DFT results

1. SmRh3C in Pm-3m: PET-OMat-S (machine-learned potential) unit cell volume 74.34 Å³, number of formula units Z 1